Simulation summary

Crystal, Symmetry, System, Method, Remark, Result
monoclinic MnNaGeF5, "C2/c, monoclinic", -, r2SCAN+U shifted to the HSE06 gap, -, direct absorption onset at α = 1 μm⁻¹ 4.90 eV; calculated optical absorption onset relative to Eg 0.01 eV; direct absorption onset at α = 10 μm⁻¹ 4.92 eV; α at 589 nm (direct transitions only) 0.00 per μm; ideal solar cell efficiency for a 0.5 μm thick absorber with direct absorption only 0.0 %
hexagonal SrHOI, "P63mc, hexagonal", -, GGA-PBEsol, -, mean atomic volume 22.0 Å³/atom
monoclinic C13H9ClFNO, "Cc, monoclinic", -, r2SCAN+rVV10, -, Vzz at the F nucleus 27.4 ×10²¹ V/m²; EFG asymmetry parameter η at the F site 0.20
monoclinic Hf4Ca3SrO12, "Pm, monoclinic", "lanthanum on the strontium site (LaSr), defect formation energy minimized over growth conditions", r2SCAN with HSE06 band edges, further charges may be stable, formation energy in the +1 charge state with the Fermi level at the valence band maximum -4.87 eV; formation energy in the -1 charge state with the Fermi level at the valence band maximum 6.90 eV
PbPdF5, C2/c, -, r²SCAN, -, abs(m_spin) on Pd (SOC) 0.48 μB
rhombohedral Ir2Sc4Cd, "R-3m, rhombohedral", -, HSE06, -, bulk modulus B 115 GPa
PdAgZnIn, F-43m, -, HSE06, -, lowest zone-center optical phonon frequency (negative if imaginary) 95.44 cm^-1
trigonal GaFe2Sr3O9, "P-3m1, trigonal", -, r2SCAN+U, -, "ε″ (interband, 3 eV) 7.0; ε″ (interband, 5 eV) 0.97"